{"compound": "Hf-Pd compound Hf8Pd", "space_group": "I4/mmm, no. 139", "method": "MACE-MPA-0 (machine-learned potential)", "softest optical mode frequency at q = 0 (negative if unstable) [1/cm]": 21.59}
{"compound": "Bi2NiO5 (bismuth nickel oxide)", "space_group": "P1, no. 1", "method": "r2SCAN+U+rVV10", "E_form [eV per atom]": -1.2}